First-principles data

A-site-ordered perovskite SrCu₃Sn₄O₁₂ was studied in Boltzmann equation in r2SCAN+U, where its average frequency-normalised phonon broadening at 300 K from r2SCAN+U Boltzmann transport calculations equals 1.06 %.